DFT results

Task: estimate the DFT (PBEsol) result for cubic Ta (space group Im3̄m).
Answer: mean linear thermal expansivity at 300 K 6.552 ppm/°C, mean Gruneisen parameter ⟨γ⟩ (300 K) 1.714, heat capacity Cp at 300 K 25.42 J/(mol K) and S(298.15 K) 41.24 J/(mol K)
In the lab, it shows a linear thermal expansion coefficient of 6.48 10⁻⁶/K (bcc, 293 K), a Grüneisen parameter of 1.69, a heat capacity of 25.3 J/(mol K) (273 to 373 K, mean over range) and a standard entropy of 9.9 cal/(mol K) (bcc).

Q: What does DFT-LDA give for rock-salt RbI (space group Fm-3m)?
A: The mean linear thermal expansivity at 300 K is 32.52 ppm/°C, the mean Gruneisen parameter ⟨γ⟩ (300 K) is 1.569, the heat capacity Cp at 300 K is 51.72 J/(mol K) and the S(298.15 K) is 113.04 J/(mol K).
Experimentally, RbI (Fm-3m) has a linear thermal expansion coefficient of 39.2 10⁻⁶/K (283 K), a Grüneisen parameter of 1.51 (300 K), a heat capacity of 52.3 J/(mol K) (298 K) and a standard entropy of 118 J/(mol K) (cubic, 298 K).